Simulation summary

SrCaCr2O8 (I-4m2)
functional: LAK
cell volume V: 354.4 Å³
number of formula units Z: 2

CuV2O6 (P-1)
functional: DFT-HSE06
cell volume V: 118.3 Å³
number of formula units Z: 1

PtSi3P2 (P1)
functional: DFT-r2SCAN
cell volume V: 205.8 Å³
number of atoms in the cell: 12
volume per atom: 17.15 Å³

double perovskite Ba2LuNbO6
functional: DFT-PBE
cell volume V: 599.5 Å³
number of formula units Z: 4

Li2BaMgP2O8 (P-3)
functional: DFT-PBE
cell volume V (Z = 1): 161.1 Å³

Nb8C5 (R-3m)
functional: SevenNet-l3i5 (machine-learned potential)
cell volume V (hexagonal axes): 531.5 Å³
number of formula units Z: 3

BaPtSb (P63/mmc)
functional: DFT-r2SCAN
cell volume V: 179.3 Å³
number of atoms in the cell: 6

NiSO4·H2O (C2/c)
functional: r²SCAN+rVV10
cell volume V: 334.4 Å³
number of formula units Z: 4
volume per atom: 9.290 Å³

HfFeGe (P6_3/mmc)
functional: MACE-MPA-0 (machine-learned potential)
cell volume V: 93.39 Å³
number of atoms in the cell: 6
volume per atom: 15.56 Å³

SrGaSn5 (P1)
functional: DFT-r2SCAN
cell volume V: 233.7 Å³
number of formula units Z: 1
volume per atom: 33.39 Å³

Ce2N2Cl5 (Cmmm)
functional: MACE-MPA-0 (machine-learned potential)
cell volume V: 542.4 Å³
number of atoms in the cell: 18

TiCuAl (P3m1)
functional: PET-OMAD-S (machine-learned potential)
cell volume V: 43.04 Å³
number of formula units Z: 1
volume per atom: 14.35 Å³

AgKH2 (R3m)
functional: DFT-PBEsol
cell volume V (hexagonal axes, 12 atoms): 164.1 Å³

Ba2SnOS3 (Ama2)
functional: r²SCAN+rVV10
cell volume V (28 atoms): 751.2 Å³

CaHOBr (P6_3mc)
functional: vdW-DF2
cell volume V: 148.1 Å³
number of formula units Z: 2

CuBiPI (R3m)
functional: PET-OMat-S (machine-learned potential)
cell volume V (hexagonal axes, 12 atoms): 324.6 Å³

VMoPt4 (Pmmm)
functional: DFT-HSE06
cell volume V: 87.43 Å³
number of formula units Z: 1
volume per atom: 14.57 Å³

Mn2GaS4 (Fd-3m)
functional: DFT-PBEsol
remark: not the ground state
cell volume V (Z = 8): 989.9 Å³

PtNi (R-3m)
functional: HISS
cell volume V (hexagonal axes, 6 atoms): 81.36 Å³
volume per atom: 13.56 Å³

Fe13O20 (I4_1/a)
functional: r²SCAN+U
cell volume V: 1457 Å³
number of formula units Z: 4
volume per atom: 11.04 Å³

Sc3LaN (Pm-3m)
functional: DFT (LDA)
cell volume V (5 atoms): 93.48 Å³
volume per atom: 18.70 Å³

HfTi3P2 (I4mm)
functional: SevenNet-0 (machine-learned potential)
cell volume V: 185.2 Å³
number of formula units Z: 2
volume per atom: 15.43 Å³

Cu2Cr3TaS8 (R-3m)
functional: DFT-r2SCAN
cell volume V (hexagonal axes, Z = 3): 738.4 Å³

Hg7Al (Fm-3m)
functional: DFT-HSE06
cell volume V (32 atoms): 771.5 Å³